Calculated properties

Nb2CaO4 (Pbcm, orthorhombic) | DFT-HSE06 | clamped-ion dielectric permittivity ε(∞): 7.71 | optical refractive index: 2.78 | double refraction: 1.182 | normal-incidence reflectance below the band gap: 0.221 | clamped-ion polarisability: 14.5 Å³ per formula unit
TiBa2S4 (Pnma, orthorhombic) | DFT-HSE06 | clamped-ion dielectric permittivity ε(∞): 5.07 | optical refractive index: 2.25 | double refraction: 0.097 | normal-incidence reflectance below the band gap: 0.148 | clamped-ion polarisability: 26.2 Å³ per formula unit
BiO4I (Pca21, orthorhombic) | DFT-HSE06 | clamped-ion dielectric permittivity ε(∞): 5.01 | optical refractive index: 2.24 | double refraction: 0.112 | normal-incidence reflectance below the band gap: 0.146 | clamped-ion polarisability: 12.0 Å³ per formula unit
LiKO (Cmce, orthorhombic) | DFT-r2SCAN | clamped-ion dielectric permittivity ε(∞): 2.84 | ionic permittivity: 6.45 | optical refractive index: 1.68 | double refraction: 0.102 | normal-incidence reflectance below the band gap: 0.065 | clamped-ion polarisability: 3.95 Å³ per formula unit
pyrochlore Ca2Sb2O7 | DFT-r2SCAN | clamped-ion dielectric permittivity ε(∞): 3.92 | ionic permittivity: 7.95 | optical refractive index: 1.98 | double refraction: 0.000 | normal-incidence reflectance below the band gap: 0.108 | clamped-ion polarisability: 16.3 Å³ per formula unit
NbAlO4 (P2/c, monoclinic) | DFT-r2SCAN | clamped-ion dielectric permittivity ε(∞): 4.63 | ionic permittivity: 17.4 | optical refractive index: 2.15 | double refraction: 0.189 | normal-incidence reflectance below the band gap: 0.134 | clamped-ion polarisability: 7.87 Å³ per formula unit
MgCoAs2O7 (P21/c) | DFT-HSE06 | clamped-ion dielectric permittivity ε(∞): 3.09 | optical refractive index: 1.76 | double refraction: 0.033 | normal-incidence reflectance below the band gap: 0.075 | clamped-ion polarisability: 13.1 Å³ per formula unit
α-Zr2N2S | DFT-r2SCAN | clamped-ion dielectric permittivity ε(∞): 8.57 | ionic permittivity: 15.4 | optical refractive index: 2.93 | double refraction: 0.031 | normal-incidence reflectance below the band gap: 0.241 | clamped-ion polarisability: 12.5 Å³ per formula unit
RuCrCa2O6 (C2/m, monoclinic) | r2SCAN+U and HSE06 | clamped-ion dielectric permittivity ε(∞): 6.33 | ionic permittivity: 18.4 | optical refractive index: 2.52 | double refraction: 0.039 | normal-incidence reflectance below the band gap: 0.186 | clamped-ion polarisability: 16.9 Å³ per formula unit
Ba2Mg7F18 (P-1) | DFT-r2SCAN | clamped-ion dielectric permittivity ε(∞): 2.11 | ionic permittivity: 5.38 | optical refractive index: 1.45 | double refraction: 0.008 | normal-incidence reflectance below the band gap: 0.034 | clamped-ion polarisability: 21.2 Å³ per formula unit
Cr3RbO8 (C2/m, monoclinic) | DFT-HSE06 | clamped-ion dielectric permittivity ε(∞): 3.54 | optical refractive index: 1.88 | double refraction: 0.237 | normal-incidence reflectance below the band gap: 0.094 | clamped-ion polarisability: 20.5 Å³ per formula unit
UCd2O5 (C2/c, monoclinic) | DFT-r2SCAN | clamped-ion dielectric permittivity ε(∞): 4.48 | ionic permittivity: 9.91 | optical refractive index: 2.12 | double refraction: 0.073 | normal-incidence reflectance below the band gap: 0.128 | clamped-ion polarisability: 15.0 Å³ per formula unit